Calculated properties

Pnma PdGe(101) on F-43m AlSb(100); r2SCAN+rVV10 with HSE06 band edges (remark: this method failed a lab check: a barrier's change between two metals on one substrate); electron barrier 1.18 eV; hole barrier 0.37 eV
gold(110)/LaOS(111) interface, fit 2; r2SCAN+rVV10 with HSE06 band edges (remark: this method failed a lab check: a barrier's change between two metals on one substrate); electron barrier 1.61 eV; hole barrier 0.901 eV